First-principles data

MoFeSi (Cmcm) by r2SCAN+rVV10 → volume of the conventional unit cell (24 atoms) 295.0 Å³
SrZn2As2 (P-3m1) by MACE-MPA-0 (machine-learned potential) → volume of the conventional unit cell 115.2 Å³, number of formula units Z 1, volume per atom 23.04 Å³